Within PET-MAD-S 1.6 (machine-learned potential), monoclinic SiZr5N6 (space group C2/m) is found to have a unit cell volume (Z = 2) of 275.0 Å³. C54 TiSi2 was studied in HSE06 hybrid DFT, where its unit cell volume (24 atoms) equals 332.7 Å³ and its volume per atom equals 13.86 Å³. ZrIrP (space group P-62m) was studied in vdW-DF3-opt1, where its unit cell volume equals 138.7 Å³, its number of atoms in the cell equals 9 and its volume per atom equals 15.41 Å³. Within MACE-MPA-0 (machine-learned potential), cubic As2Ir2O7 (space group Fd-3m) is found to have a unit cell volume of 995.6 Å³, a number of atoms in the cell of 88 and a volume per atom of 11.31 Å³. orthorhombic Ir2PdLi3 (space group Cmmm) was studied in r2SCAN meta-GGA, where its unit cell volume equals 149.3 Å³ and its number of formula units Z equals 2. tetragonal Co2Sn3 (space group P-4c2) was studied in MACE-MPA-0 (machine-learned potential), where its unit cell volume (Z = 4) equals 361.6 Å³. Within r2SCAN+rVV10, HgIn (space group P-3m1) is found to have a unit cell volume of 149.9 Å³ and a number of formula units Z of 3. phase II CsNO3 was studied in vdW-DF-cx, where its unit cell volume equals 789.3 Å³ and its number of formula units Z equals 9. Within r2SCAN+rVV10, Sn2Br3Cl3 (space group R3) is found to have a unit cell volume (hexagonal axes) of 702.2 Å³ and a number of atoms in the cell of 24. Within GGA-PBEsol, orthorhombic BaInO (space group Pmma) is found to have a unit cell volume of 403.6 Å³ and a number of formula units Z of 6. hexagonal ZrTaSi (space group P-62m) was studied in r2SCAN+D3(BJ)-ATM+SOC, where its unit cell volume (Z = 3) equals 159.6 Å³. orthorhombic SrFePd3C (space group Pnma) was studied in GGA-PBE, where its unit cell volume equals 394.6 Å³ and its number of formula units Z equals 4.